Simulation summary

| formula | space group | functional | remark | result |
|---|---|---|---|---|
| monoclinic SrGa$_{4}$S$_{7}$ | #15 | r²SCAN | - | cell volume 1179 Å³; number of atoms in the cell 48; volume per atom 24.57 Å³ |
| cubic SnSi$_{7}$ | #215 | PET-OMat-S (machine-learned potential) | - | unit cell volume 176.4 Å³; number of formula units Z 1 |
| AuCu3Sn4 | C2/m | GGA-PBE | - | volume of the conventional unit cell 327.5 Å³; number of atoms in the cell 16; volume per atom 20.47 Å³ |
| trigonal Ag$_{2}$Hg$_{2}$PdF$_{18}$ | #147 | HSEsol | - | unit cell volume (23 atoms) 354.0 Å³ |
| cubic Ni$_{2}$RhCo | #225 | GGA-PBEsol | - | unit-cell volume (16 atoms) 183.7 Å³ |
| triclinic Hf$_{3}$ZrO$_{8}$ | #1 | r²SCAN | - | volume of the unit cell 139.2 Å³; number of formula units Z 1 |
| FeTi3TaO10 | Fdd2 | r²SCAN+U | - | unit cell volume (Z = 8) 1420 Å³ |
| KCu3F6 | P1 | r²SCAN | - | unit cell volume 130.6 Å³; number of formula units Z 1 |
| rhombohedral CsSrCaO$_{6}$I | #146 | r²SCAN | - | cell volume V (hexagonal axes) 513.8 Å³; number of formula units Z 3 |
| orthorhombic Al$_{6}$PNAs$_{4}$ | #25 | PET-OMat-S (machine-learned potential) | - | cell volume V 244.7 Å³; number of atoms in the cell 12 |
| PdAu3Al4 | Cc | r²SCAN | - | unit cell volume (Z = 4) 535.0 Å³ |
| trigonal Si$_{3}$Ge | #156 | r²SCAN | - | unit-cell volume (4 atoms) 82.87 Å³ |
| Cs2ThU3O12 | Fmmm | r²SCAN | - | unit-cell volume 1292 Å³; number of atoms in the cell 72 |
| monoclinic NaAs$_{4}$O$_{6}$Br | #12 | r²SCAN+rVV10 | - | cell volume V (Z = 2) 405.8 Å³ |
| orthorhombic TiMo | #65 | EAM (force field) | doubtful: it relaxed to a cell whose proportions differ from the given one's by over 8% | unit cell volume 66.07 Å³; number of formula units Z 2 |
| monoclinic Fe$_{3}$NiPt$_{2}$ | #12 | r²SCAN | - | unit-cell volume (Z = 2) 158.0 Å³; volume per atom 13.17 Å³ |
| Os | P63/mmc | rev-vdW-DF2 | - | unit cell volume (2 atoms) 28.28 Å³ |
| stannite-type silver zinc tin sulfide | - | GGA-PBEsol | - | unit cell volume (16 atoms) 355.9 Å³; volume per atom 22.24 Å³ |
| CsAcSe2 | P63/mmc | GGA-PBEsol | - | volume of the conventional unit cell (Z = 2) 298.3 Å³ |
| monoclinic Sc$_{5}$Se$_{2}$ | #15 | r²SCAN | - | unit-cell volume 617.1 Å³; number of atoms in the cell 28 |
| Si9O17Te | P21 | r²SCAN | - | conventional cell volume 833.8 Å³; number of atoms in the cell 54 |
| orthorhombic InGa$_{4}$As$_{4}$Bi | #44 | GGA-PBEsol | - | unit cell volume (20 atoms) 508.3 Å³ |
| cubic Ti$_{3}$Si | #225 | revTPSS | - | conventional cell volume 242.5 Å³; number of formula units Z 4; volume per atom 15.15 Å³ |
| hexagonal Zr$_{3}$Ta$_{2}$Ge$_{3}$ | #193 | r²SCAN | - | unit cell volume 295.4 Å³; number of formula units Z 2 |